Simulation summary

* RhBa<sub>2</sub> (space group P-3m1): DFT-PBE cell volume V 131.4 Å³, number of atoms in the cell 3
* TiZrS<sub>4</sub> (space group P-4m2): DFT-PBE unit-cell volume 117.6 Å³, number of formula units Z 1
* AlLiNa<sub>2</sub>P<sub>2</sub> (space group Ibam): r²SCAN+rVV10 volume of the unit cell (Z = 4) 451.9 Å³
* TiW2Mo4Al (space group R3m): DFT (r2SCAN) unit-cell volume (hexagonal axes) 748.9 Å³, number of atoms in the cell 48
* WO<sub>5</sub>Se (space group Cc): DFT (r2SCAN) conventional cell volume 390.6 Å³, number of formula units Z 4, volume per atom 13.95 Å³
* L12 PtPd3 (space group Pm-3m): DFT-PBEsol conventional cell volume (4 atoms) 58.51 Å³
* Zn<sub>5</sub>MgO<sub>6</sub> (space group P3m1): MACE-MPA-0 (machine-learned potential) unit cell volume 148.5 Å³, number of formula units Z 1
* TiHf<sub>2</sub>S<sub>6</sub> (space group R-3): r²SCAN+D3(BJ) conventional cell volume (hexagonal axes, 27 atoms) 574.2 Å³
* Al<sub>3</sub>Ga<sub>4</sub>As<sub>6</sub>P (space group I-4m2): PBE+D3 cell volume (28 atoms) 643.5 Å³, volume per atom 22.98 Å³
* CdRu<sub>2</sub>Hf (space group P4/mmm): DFT (LDA) unit-cell volume 62.40 Å³, number of formula units Z 1, volume per atom 15.60 Å³
* Ga2PSb (space group P-4m2): DFT (LDA) cell volume 94.47 Å³, number of formula units Z 1
* Ti4ZnN2 (space group Cmcm): DFT (r2SCAN) cell volume (28 atoms) 343.3 Å³, volume per atom 12.26 Å³